Computed values

| Formula | Symmetry | Method | Cell volume [Å³] | Number of formula units Z | Volume per atom [Å³] |
|---|---|---|---|---|---|
| Hg₂SSe | P3m1 | DFT-PBEsol | 108.3 | 1 | 27.07 |